Calculated properties

Q: What does DFT (r2SCAN) give for FeSiB (11-1) [C2/m, No. 12] (Si-terminated, with B beneath)?
A: The γ_surf is 1.80 J/m².

Task: estimate the DFT (r2SCAN) result for IrCu2Ga7 (111) [P4/mnc, No. 128].
Answer: γ_surf 0.90 J/m²

Task: estimate the DFT (r2SCAN) result for DyPt3Si2 (101) [Imma, No. 74].
Answer: γ_surf 0.96 J/m²

Task: estimate the DFT (r2SCAN) result for Pd2B (110) [Pnnm, No. 58] (Pd-terminated, with Pd and 2 B beneath).
Answer: γ_surf 1.46 J/m²

Task: estimate the DFT (r2SCAN) result for the (201) surface of Sr5Ge2N6 [C2/c] (remark: perhaps lowered by a distortion).
Answer: γ_surf 0.94 J/m²

Task: estimate the DFT (PBEsol) result for ScW (101) [P4/nmm, No. 129] (11.8 Å film).
Answer: γ_surf 2.21 J/m²

Task: estimate the DFT (r2SCAN) result for TaAu2 (30-31) [P6/mmm, No. 191].
Answer: γ_surf 1.88 J/m²

Task: estimate the DFT (r2SCAN) result for Y2Mn3Al9 (111) [Cmcm, No. 63].
Answer: γ_surf 1.53 J/m²

Q: What does HISS give for Mg3Y3CuZn2 (10-10) [P-62m, No. 189] (6.4 Å film) (remark: doubtful: it includes the strain energy of another functional's geometry)?
A: The γ_surf is 1.29 J/m².

Task: estimate the DFT (r2SCAN) result for the (110) surface of Zn4Si2O7(OH)2·H2O [Imm2].
Answer: γ_surf 0.55 J/m²

Q: What does DFT (r2SCAN) give for the (111) surface of TiVB2 [Amm2]?
A: The γ_surf is 3.22 J/m².

Q: What does r²SCAN+rVV10 give for Ag2CuSbTe4 (213) [I-42m, No. 121]?
A: The γ_surf is 0.39 J/m².

Q: What does DFT (r2SCAN) give for Ca2Cu2Ga (011) [Immm, No. 71]?
A: The γ_surf is 0.80 J/m².

Q: What does DFT (r2SCAN) give for Ni3Sb (001) [Pmmn, No. 59] (no spin)?
A: The γ_surf is 1.14 J/m².

Task: estimate the DFT (r2SCAN) result for pyrochlore Bi2Pt2O7 (100).
Answer: γ_surf 1.14 J/m²

Q: What does DFT (r2SCAN) give for PrPS4 (213) [I4_1/acd, No. 142] (terminated by S (out of PS), with 2 S (out of Pr2S2), S (out of 3 S), 2 S (out of 3 S), 2 Pr (out of Pr2S2), P (out of PS) and P3S3 beneath)?
A: The γ_surf is 0.34 J/m².